[r2SCAN+rVV10] amorphous Ge0.5Te0.23S0.27 (remark: a learned potential made the glass): phonon entropy at 300 K = 4.67 k_B per atom, zero-point vibrational energy = 28.9 meV atom⁻¹
[r2SCAN+rVV10] amorphous C-Si-H (27 at.% Si and 16 at.% H, balance C, ρ = 2.452 g/cm³) (remark: a learned potential made the glass): phonon entropy at 300 K = 1.004 k_B per atom, zero-point vibrational energy = 150 meV atom⁻¹